{"compound": "Tl2CoO3", "space_group": "P21", "method": "r²SCAN+U", "mass per unit volume [g/cc]": 8.61, "decomposition energy (negative if stable) [meV atom⁻¹]": 120}
{"compound": "LiUO3", "space_group": "R3c", "method": "r²SCAN+U", "mass per unit volume [g/cc]": 7.59, "decomposition energy (negative if stable) [meV atom⁻¹]": -34}
{"compound": "LiBCO4", "space_group": "I-4", "method": "r2SCAN", "mass per unit volume [g/cc]": 2.95, "cohesive energy (E_coh) [eV/atom]": 5.75}
{"compound": "HfRhAs", "space_group": "Pnma", "method": "r2SCAN", "mass per unit volume [g/cc]": 12.19, "cohesive energy (E_coh) [eV/atom]": 5.95, "density of states at the Fermi energy [per eV per atom]": 0.06}
{"compound": "Sn2AsSe", "space_group": "P4/mmm", "method": "PBEsol", "mass per unit volume [g/cc]": 6.58, "density of states at the Fermi energy [per eV per atom]": 0.50}
{"compound": "MnCo6ZnH2", "space_group": "Fm-3m", "method": "PBE", "mass per unit volume [g/cc]": 8.45, "decomposition energy (negative if stable) [meV atom⁻¹]": 74, "cohesive energy (E_coh) [eV/atom]": 3.91, "density of states at the Fermi energy [per eV per atom]": 1.18}
{"compound": "Gd2MgSi2", "space_group": "P4/mbm", "method": "r2SCAN", "mass per unit volume [g/cc]": 5.88, "decomposition energy (negative if stable) [meV atom⁻¹]": -56, "cohesive energy (E_coh) [eV/atom]": 4.55, "density of states at the Fermi energy [per eV per atom]": 0.29}
{"compound": "Sr2GeO4", "space_group": "Fddd", "method": "PBE", "mass per unit volume [g/cc]": 4.48, "decomposition energy (negative if stable) [meV atom⁻¹]": -37, "cohesive energy (E_coh) [eV/atom]": 5.28}
{"compound": "Zr5CuP3", "space_group": "P63/mcm", "method": "r2SCAN", "mass per unit volume [g/cc]": 6.59, "decomposition energy (negative if stable) [meV atom⁻¹]": 140, "cohesive energy (E_coh) [eV/atom]": 5.77, "density of states at the Fermi energy [per eV per atom]": 0.48}
{"compound": "ZnIn3SnN5", "space_group": "Cm", "method": "r2SCAN", "mass per unit volume [g/cc]": 6.72, "decomposition energy (negative if stable) [meV atom⁻¹]": 40, "cohesive energy (E_coh) [eV/atom]": 3.63}
{"compound": "Cr2NbO6", "space_group": "P42/mnm", "method": "r²SCAN+U", "mass per unit volume [g/cc]": 5.21, "decomposition energy (negative if stable) [meV atom⁻¹]": 23, "density of states at the Fermi energy [per eV per atom]": 0.21}
{"compound": "TaW2Os", "space_group": "P42/mmc", "method": "r2SCAN", "mass per unit volume [g/cc]": 19.19, "cohesive energy (E_coh) [eV/atom]": 8.10, "density of states at the Fermi energy [per eV per atom]": 0.78}